When La3SnGe in Fmmm is calculated with DFT (r2SCAN), the cell volume V is 1210 Å³ and the number of atoms in the cell is 40. We ran vdW-DF3-opt2 on Ta3In3Al2 in P-62m and found that its cell volume V (8 atoms) is 150.0 Å³. We ran DFT (r2SCAN) on Ta3Ir2PdGaAl2 in Amm2 and found that its cell volume V is 281.1 Å³, its number of formula units Z is 2 and its volume per atom is 15.62 Å³. When Ru3Co2 in P-3m1 is calculated with MACE-MPA-0 (machine-learned potential), the cell volume V (Z = 1) is 69.02 Å³. When ordered CrTe0.75Se1.25 in R3 is calculated with hybrid DFT (HSE06) (remark: doubtful), the cell volume V (hexagonal axes) is 806.9 Å³, the number of atoms in the cell is 36 and the volume per atom is 22.41 Å³. We ran DFT (r2SCAN) on Ti4Pt2B9 in P3m1 and found that its cell volume V (Z = 2) is 284.1 Å³. When K7Cu5Au24 in Immm is calculated with DFT (r2SCAN), the cell volume V is 1510 Å³, the number of formula units Z is 2 and the volume per atom is 20.97 Å³. We ran DFT (r2SCAN) on K2Ca3Ge8 in P1 and found that its cell volume V is 364.5 Å³ and its number of atoms in the cell is 13. When Sr4IrAg3 in R-3m is calculated with DFT (r2SCAN), the cell volume V (hexagonal axes, Z = 3) is 660.3 Å³. When Rb6OPo2 in P-3m1 is calculated with DFT (PBEsol), the cell volume V (Z = 1) is 340.8 Å³ and the volume per atom is 37.87 Å³. When NaNCO in R3m is calculated with DFT (PBEsol), the cell volume V (hexagonal axes, 12 atoms) is 170.2 Å³ and the volume per atom is 14.19 Å³. We ran PET-OMAD-S (machine-learned potential) on Ag2Cd2I5Cl in Cm (remark: doubtful: it relaxed to a cell whose proportions differ from the given one's by over 8%) and found that its cell volume V (20 atoms) is 669.9 Å³ and its volume per atom is 33.50 Å³. When BaZn2Ge4 in I4/mmm is calculated with DFT (PBE), the cell volume V is 348.7 Å³ and the number of formula units Z is 2. We ran DFT (PBE) on NiSi in Pmmn and found that its cell volume V (Z = 2) is 46.77 Å³ and its volume per atom is 11.69 Å³. We ran PBE+D3 on epsilon-Cu3Sn in Cmcm and found that its cell volume V is 1106 Å³ and its number of formula units Z is 20. When IrSe2 in Pa-3 is calculated with hybrid DFT (HSE06), the cell volume V (12 atoms) is 216.6 Å³ and the volume per atom is 18.05 Å³. When AuScO2 in R-3m is calculated with hybrid DFT (HSE06), the cell volume V (hexagonal axes) is 165.8 Å³, the number of formula units Z is 3 and the volume per atom is 13.82 Å³. When Ge4SbTe5 (GST-415) in Immm is calculated with r2SCAN+rVV10, the cell volume V (Z = 2) is 539.8 Å³ and the volume per atom is 26.99 Å³. We ran PET-OMat-S (machine-learned potential) on Mg3La3IrPd2 in P-62m and found that its cell volume V is 214.0 Å³ and its number of formula units Z is 1. We ran DFT (PBEsol) on K2Na2STe in P4mm and found that its cell volume V is 178.4 Å³ and its number of formula units Z is 1. When Y5Mo2O12 in C2 is calculated with r2SCAN+U+rVV10, the cell volume V (Z = 2) is 498.6 Å³. When Nb5VO15 in Cc is calculated with DFT (r2SCAN), the cell volume V (Z = 4) is 992.0 Å³. We ran DFT (r2SCAN) on Mg3BN3 in P-6m2 and found that its cell volume V (7 atoms) is 86.59 Å³. When ZrBe2Si2 in I4/mmm is calculated with DFT (r2SCAN), the cell volume V is 135.1 Å³ and the number of atoms in the cell is 10. When Rb2TeSe2 in Cmc21 is calculated with MACE-MPA-0+D3(BJ) (machine-learned potential), the cell volume V (20 atoms) is 703.9 Å³. We ran EAM (force field) on Cu7Co in Pmmm and found that its cell volume V (8 atoms) is 93.88 Å³. We ran hybrid DFT (HSE06) on Ag2S (silver sulfide) in Cmcm (remark: doubtful: it relaxed to a cell whose proportions differ from the given one's by over 8%) and found that its cell volume V (Z = 4) is 269.5 Å³ and its volume per atom is 22.46 Å³. When NiAgIn2 in Fm-3m is calculated with PET-OMat-S (machine-learned potential), the cell volume V is 289.5 Å³, the number of formula units Z is 4 and the volume per atom is 18.09 Å³. We ran SCAN+rVV10 on Ga6NP5 in P3m1 and found that its cell volume V (Z = 1) is 223.4 Å³ and its volume per atom is 18.62 Å³. When Sc4SbBi3 in P2/c is calculated with DFT (PBEsol), the cell volume V (16 atoms) is 412.0 Å³. When La2ScGaO6 in P4/mmm is calculated with DFT (PBE), the cell volume V is 127.9 Å³ and the number of atoms in the cell is 10. When CaPtGa2O5 in C2/m is calculated with DFT (r2SCAN), the cell volume V is 411.8 Å³, the number of formula units Z is 4 and the volume per atom is 11.44 Å³.